Calculated properties

compound & method & remark & insulator density [g/cm³] & insulator's optical permittivity \\
\hline
a-Al2Ge2O7 in contact with GaN & r²SCAN & a learned potential made the glass & 3.19 & 2.50 \\